First-principles data

DFT-r2SCAN predicts that Co3B (cobalt boride) [Pnma] has a ρ × λ (worst axis) of 16.1 ×10⁻¹⁶ Ω m² and a current spin polarization of 59 %.
r2SCAN+U gives Mn2ScInO6 (manganese scandium indium oxide) [R3] (at 600 K) a median mean free path of heat-carrying phonons of 25 nm, a median heat-carrier speed of 3.5 km/s and a median lifetime of heat-carrying phonons of 5.4 ps.
HSE06+BSE gives TiN2O6F2 [P-3] a binding energy E_b of the lowest-energy direct exciton of 1.344 eV, a lowest optically allowed excitonic transition energy of 3.098 eV and a n at 589 nm including e–h interaction of 2.089.
DFT-r2SCAN gives the La-Cu-Ga compound LaCu2Ga2 [I4/mmm] an E_form of -0.48 eV/atom.